Computed values

Within PBE+D3, orthorhombic Rb<sub>2</sub>AgVS<sub>4</sub> in #70 is found to have a cell volume (64 atoms) of 1745 Å³.
Within PET-OMAD-S (machine-learned potential), trigonal Hf<sub>2</sub>TaC<sub>3</sub> in #164 is found to have a volume of the unit cell (6 atoms) of 70.41 Å³.
Within GGA-PBEsol, monoclinic Hg<sub>8</sub>Zn<sub>4</sub>Se<sub>6</sub>Te<sub>3</sub>S<sub>3</sub> in #8 is found to have a unit cell volume (48 atoms) of 1300 Å³.
Within r²SCAN, tetragonal Lu<sub>2</sub>SnO in #129 is found to have a unit cell volume (Z = 2) of 165.2 Å³ and a volume per atom of 20.65 Å³.
Within r²SCAN+rVV10, monoclinic Li<sub>3</sub>AgTh<sub>2</sub>Te<sub>6</sub> in #12 is found to have a volume of the unit cell of 698.9 Å³ and a number of formula units Z of 2.
Within r²SCAN, monoclinic NaAuS<sub>3</sub> in #15 is found to have a cell volume V (Z = 4) of 483.5 Å³.
Within GGA-PBEsol, orthorhombic Ni<sub>2</sub>PdIn<sub>3</sub> in #65 is found to have a cell volume V of 214.3 Å³ and a number of formula units Z of 2.
CaYAgAl in F-43m was studied in GGA-PBEsol, where its unit cell volume (Z = 4) equals 379.1 Å³.
Within r²SCAN, monoclinic Na<sub>3</sub>PaTi<sub>2</sub>S<sub>6</sub> in #12 is found to have a cell volume of 482.9 Å³ and a number of atoms in the cell of 24.
high-temperature cubic Ni<sub>3</sub>Sn was studied in GGA-PBEsol, where its cell volume V (16 atoms) equals 199.7 Å³.
tetragonal K<sub>2</sub>NaLiSe<sub>2</sub> in #115 was studied in DFT-LDA, where its conventional cell volume equals 148.2 Å³ and its number of formula units Z equals 1.
Within GGA-PBEsol, orthorhombic InAuAl<sub>2</sub>P<sub>4</sub> in #25 is found to have a cell volume V (Z = 1) of 172.8 Å³.
tetragonal Tl<sub>2</sub>SCl<sub>4</sub>Br<sub>2</sub> in #139 was studied in GGA-PBEsol, where its unit cell volume (18 atoms) equals 467.7 Å³.
tetragonal SnBrF in #129 was studied in r²SCAN+rVV10, where its cell volume V (Z = 2) equals 127.7 Å³.
trigonal Zr<sub>3</sub>Se<sub>2</sub>Te<sub>4</sub> in #164 was studied in HSE06+D3(BJ), where its volume of the conventional unit cell equals 237.4 Å³, its number of formula units Z equals 1 and its volume per atom equals 26.38 Å³.
tetragonal CdHgS<sub>2</sub> in #115 was studied in GGA-PBEsol, where its conventional cell volume equals 100.6 Å³ and its number of formula units Z equals 1.
monoclinic Y<sub>8</sub>As<sub>4</sub>S<sub>3</sub> in #12 was studied in r²SCAN, where its unit-cell volume (Z = 2) equals 728.4 Å³.
trigonal MgCd<sub>2</sub>Bi<sub>2</sub> in #164 was studied in WC, where its unit cell volume (Z = 1) equals 141.0 Å³.
Within r²SCAN+rVV10, monoclinic Tb<sub>6</sub>HgSe<sub>4</sub> in #12 is found to have a volume of the conventional unit cell (Z = 2) of 572.7 Å³.
monoclinic TaNb<sub>3</sub>AsP<sub>3</sub> in #8 was studied in HSE, where its volume of the conventional unit cell equals 256.4 Å³, its number of atoms in the cell equals 16 and its volume per atom equals 16.03 Å³.
Within MACE-MPA-0 (machine-learned potential), trigonal HfNb<sub>3</sub>C<sub>2</sub>P<sub>2</sub> in #156 is found to have a conventional cell volume (8 atoms) of 112.0 Å³ and a volume per atom of 13.99 Å³.
ZrNi2Te3 in P21/m was studied in BEEF-vdW, where its unit cell volume (12 atoms) equals 302.3 Å³.
triclinic C<sub>38</sub>H<sub>52</sub>N<sub>2</sub>Se<sub>2</sub> in #2 was studied in rVV10, where its conventional cell volume (Z = 1) equals 807.0 Å³ and its volume per atom equals 8.585 Å³.
rhombohedral Ca<sub>2</sub>N (dicalcium nitride) in #166 was studied in MACE-MPA-0 (machine-learned potential), where its cell volume V (hexagonal axes, 9 atoms) equals 211.5 Å³.
ReCoAl2 in Fm-3m was studied in r²SCAN, where its cell volume V (Z = 4) equals 206.4 Å³ and its volume per atom equals 12.90 Å³.
Within SOGGA, orthorhombic HfTaN in #31 is found to have a unit cell volume (6 atoms) of 82.92 Å³ and a volume per atom of 13.82 Å³.
Within PBEsol+D3, tetragonal LaHgGa<sub>2</sub>Al<sub>4</sub> in #123 is found to have a volume of the unit cell of 158.9 Å³ and a number of atoms in the cell of 8.
B2 RhZn was studied in r²SCAN, where its volume of the conventional unit cell (2 atoms) equals 26.60 Å³.
Within PET-OMat-S (machine-learned potential), rhombohedral Pd<sub>5</sub>Sn in #155 is found to have a unit cell volume (hexagonal axes, 18 atoms) of 289.5 Å³ and a volume per atom of 16.09 Å³.
Ag2S3 in Fdd2 was studied in r²SCAN+rVV10, where its volume of the conventional unit cell equals 892.8 Å³ and its number of formula units Z equals 8.
rhombohedral NaSbTe<sub>2</sub> in #166 was studied in r²SCAN, where its volume of the conventional unit cell (hexagonal axes) equals 380.2 Å³ and its number of formula units Z equals 3.
Within mBEEF, monoclinic Rb<sub>2</sub>ScSbTe<sub>4</sub> in #10 is found to have a volume of the conventional unit cell (8 atoms) of 291.8 Å³.